Calculations on a Si-on-Ga substitution (Si$_{\mathrm{Ga}}$) in GaI$_2$ in C2/m (1 in 8) with HSE06+D3(BJ) (remark: doubtful) yield a ΔE$_{sub}$ of 2.06 eV. With DFT-HSE06, we obtain for Mg2SiSe4 in Pnma an electronic part of the relative permittivity (ε$_{el}$) of 5.44, a refractive index of 2.33, a birefringence Δn of 0.118, a sub-gap reflectivity R of 0.160 and an optical polarizability of 23.4 Å³ per formula unit. With r2SCAN+rVV10, we obtain for Ca$_5$As$_4$ in Cmce (at 300 K) a phonon thermal conductivity along the a axis of 1.9 W m⁻¹ K⁻¹, a phonon thermal conductivity along b of 1.7 W m⁻¹ K⁻¹ and a LTC along the c-axis of 2.1 W m⁻¹ K⁻¹. Calculations on MgAs$_2$ in P2$_1$/c with r2SCAN+rVV10 yield an elastic constant C$_{46}$ of 3.1 GPa. With r2SCAN + spin-orbit coupling, we obtain for TiPdCuAu in I-4m2 an orbital moment μ$_L$ of Cu for spins parallel to the a axis of 0.000 μB and an orbital moment μ$_L$ of Au for spins parallel to the a axis of 0.000 μB. With DFT-r2SCAN, we obtain for KCuHfS$_3$ in Cmcm (at 300 K) a κ$_L$ along a in a single 100 nm grain of 3.5 W m⁻¹ K⁻¹, a single-grain lattice thermal conductivity κ$_l$ (b axis, 100 nm grain) of 0.61 W m⁻¹ K⁻¹ and a c-axis lattice thermal conductivity of a single 100 nm grain of 2.9 W m⁻¹ K⁻¹. With r2SCAN + spin-orbit coupling, we obtain for p-type conduction in BaCa$_2$(AsO$_4$)$_2$ in R$\bar{3}$ (remark: The holes are so heavy that they may hop rather than move in bands, which the calculation assumes) a 900 K Seebeck coefficient when doped to 1e+18 carriers per cubic centimeter of 901 uV/K, a 900 K Seebeck coefficient when doped to 1e+19 carriers per cubic centimeter of 703 uV/K, a 900 K Seebeck coefficient when doped to 1e+20 carriers per cubic centimeter of 504 uV/K and a 900 K Seebeck coefficient when doped to 1e+21 carriers per cubic centimeter of 306 uV/K. With DFT-r2SCAN, we obtain for TmAgSe$_2$ in P2$_1$2$_1$2$_1$ a Fröhlich coupling constant α for electrons of 1.58, a binding energy of the electron polaron of 38 meV, an electron polaron effective mass of 1.1 m0, a hole Fröhlich coupling constant of 1.32, an E$_b$ (hole polaron) of 31 meV and a polaron-renormalised hole mass of 0.74 m0. With r2SCAN+rVV10, we obtain for amorphous 37.9In$_2$O$_3$–29GeO$_2$–19.3SnO$_2$–13.8WO$_3$ (mol%) (remark: a learned potential made the glass) a density d of 6.23 g/cm^3. With GW (G0W0 from r2SCAN), we obtain for BiBO$_3$ in P2$_1$/c a calculated bandgap of 5.13 eV. Calculations on a Cr$_3$Si/Si(100) stack, with W segregated at the interface with r2SCAN with HSE06 band edges (remark: this method failed its lab check) yield an electron Schottky barrier of 0.53 eV and a hole Schottky barrier of 0.59 eV. With r2SCAN+rVV10, we obtain for Ba$_2$Au$_2$BiSb in P$\bar{6}$m2 (remark: metallic, and in good metals electrons carry most of the heat) a ratio of bulk modulus to shear modulus of 1.74, a longitudinal sound velocity of 3.16 km/s, a v$_t$ of 1.80 km/s, an average speed of sound of 2.00 km/s, a Debye characteristic temperature of 189 K and a κ$_L$,min of 0.38 W m⁻¹ K⁻¹.